## L12 Fe₃Ge, -3% uniaxial strain along [111]
PBEsol results
frequency of the lowest Γ-point optical mode (negative values denote imaginary frequencies): 175.0 1/cm

## Y2Ag3 (space group I4/mmm)
SevenNet-0 (machine-learned potential) results
frequency of the lowest Γ-point optical mode (negative values denote imaginary frequencies): 68.18 1/cm

## Ca₃MoO₆ (space group R3̄, No. 148)
PET-OMat-S (machine-learned potential) results
frequency of the lowest Γ-point optical mode (negative values denote imaginary frequencies): 113.9 1/cm

## Al₃P₃S₃Tl₂ (space group Pm, No. 6)
HSE06 results
frequency of the lowest Γ-point optical mode (negative values denote imaginary frequencies): 31.47 1/cm

## C15 Cr₂Nb, -1.2% uniaxial strain along [110]
PBEsol results
frequency of the lowest Γ-point optical mode (negative values denote imaginary frequencies): 194.2 1/cm

## AsZr₂ (space group I4/mmm, No. 139), +2% uniaxial strain along [001]
HSE06 results
frequency of the lowest Γ-point optical mode (negative values denote imaginary frequencies): 99.59 1/cm

## AuBa₂O₆Y (space group Fm3̄m, No. 225)
PBEsol results
frequency of the lowest Γ-point optical mode (negative values denote imaginary frequencies): 27.29 1/cm
relative permittivity ε_r (electronic contribution, averaged over directions): 5.685
n_avg (long-wavelength limit, mean over directions): 2.384
birefringence (n_e − n_o): 0.000

## K₄SeTe (space group P4/mmm, No. 123)
PBEsol+D3(BJ)-ATM results
frequency of the lowest Γ-point optical mode (negative values denote imaginary frequencies): 65.08 1/cm
relative permittivity ε_r (electronic contribution, averaged over directions): 3.484
n_avg (long-wavelength limit, mean over directions): 1.867
birefringence (n_e − n_o): 0.003

## K₄NiPdS₄ (space group C2/m, No. 12)
MACE-MPA-0 (machine-learned potential) results
frequency of the lowest Γ-point optical mode (negative values denote imaginary frequencies): 74.21 1/cm

## As₂La₂O₂PdZn (space group P4̄m2, No. 115)
r²SCAN results
frequency of the lowest Γ-point optical mode (negative values denote imaginary frequencies): 55.56 1/cm

## cadmium tin nitride (CdSnN₂) (space group I4̄2d, No. 122), on the lattice of CdGeN2
PBEsol results
frequency of the lowest Γ-point optical mode (negative values denote imaginary frequencies): 71.26 1/cm

## Bi₄S₃Sb₂ (space group P3̄m1, No. 164), +2.25% biaxial strain in the (0001) plane, other dimensions held
rVV10 results
frequency of the lowest Γ-point optical mode (negative values denote imaginary frequencies): -77.65 1/cm

## AgGaIrTi (space group F4̄3m, No. 216)
MACE-MPA-0 (machine-learned potential) results
frequency of the lowest Γ-point optical mode (negative values denote imaginary frequencies): 73.52 1/cm

## monoclinic wolframite-type CuWO4 (space group P2/c), +3% biaxial strain in the (010) plane
HSE06 results
remark: not the ground state
frequency of the lowest Γ-point optical mode (negative values denote imaginary frequencies): 69.53 1/cm

## Cu₄K₄S₃Se (space group Imm2, No. 44)
PBEsol results
frequency of the lowest Γ-point optical mode (negative values denote imaginary frequencies): 58.24 1/cm

## Mg₃MoP₄ (space group Pmn2₁, No. 31)
HISS+SOC results
frequency of the lowest Γ-point optical mode (negative values denote imaginary frequencies): 63.41 1/cm

## BrCd₂Cl₅Li₂ (space group P1, No. 1)
HSE06 results
frequency of the lowest Γ-point optical mode (negative values denote imaginary frequencies): 58.73 1/cm

## GeSi₃ (space group P2/m, No. 10)
PBEsol results
frequency of the lowest Γ-point optical mode (negative values denote imaginary frequencies): 70.27 1/cm

## ZrS2O6 (space group P-3m1)
SevenNet-l3i5+D3(BJ) (machine-learned potential) results
frequency of the lowest Γ-point optical mode (negative values denote imaginary frequencies): -62.43 1/cm

## Cu₄MoRh (space group F4̄3m, No. 216)
SevenNet-l3i5 (machine-learned potential) results
frequency of the lowest Γ-point optical mode (negative values denote imaginary frequencies): 79.53 1/cm

## NbFePtPd (space group I-4m2)
PBEsol results
frequency of the lowest Γ-point optical mode (negative values denote imaginary frequencies): 144.0 1/cm

## BrClV (space group P3m1, No. 156)
HSE06+D3(BJ) results
remark: not the ground state
frequency of the lowest Γ-point optical mode (negative values denote imaginary frequencies): 160.3 1/cm

## Mo₃Nb (space group Immm, No. 71), at 8 GPa
HSE06 results
frequency of the lowest Γ-point optical mode (negative values denote imaginary frequencies): 191.2 1/cm

## N₆TaTiZr₄ (space group P4mm, No. 99)
PET-OMat-S (machine-learned potential) results
frequency of the lowest Γ-point optical mode (negative values denote imaginary frequencies): 73.00 1/cm

## BaRaCaSeO6 (space group F-43m)
PET-MAD-S 1.6 (machine-learned potential) results
frequency of the lowest Γ-point optical mode (negative values denote imaginary frequencies): 104.0 1/cm

## MgHgO2 (space group R-3m), at 8 GPa
r²SCAN results
frequency of the lowest Γ-point optical mode (negative values denote imaginary frequencies): 125.8 1/cm

## Al₂NOSc₄Zr₂ (space group I4/mmm, No. 139)
PET-OMat-S (machine-learned potential) results
frequency of the lowest Γ-point optical mode (negative values denote imaginary frequencies): 92.68 1/cm

## Hf2PtS5Se (space group P3m1), +1% uniaxial strain along [1-100]
HSE06+D3(BJ) results
frequency of the lowest Γ-point optical mode (negative values denote imaginary frequencies): 26.87 1/cm

## Al₄C₂SSe (space group I4̄, No. 82), +1.8% shear strain between [100] and [001]
r²SCAN results
frequency of the lowest Γ-point optical mode (negative values denote imaginary frequencies): 173.7 1/cm
relative permittivity ε_r (electronic contribution, averaged over directions): 6.326
n_avg (long-wavelength limit, mean over directions): 2.515

## NbPd2Al3 (space group P4/mmm)
PET-OMAD-S (machine-learned potential) results
frequency of the lowest Γ-point optical mode (negative values denote imaginary frequencies): 87.89 1/cm

## NbRh₂Ti₅ (space group P4̄m2, No. 115)
PBEsol results
frequency of the lowest Γ-point optical mode (negative values denote imaginary frequencies): 134.9 1/cm

## AlAsGa₂P₂ (space group P3̄m1, No. 164), on the lattice of In2AlP2As
PBEsol results
frequency of the lowest Γ-point optical mode (negative values denote imaginary frequencies): -57.05 1/cm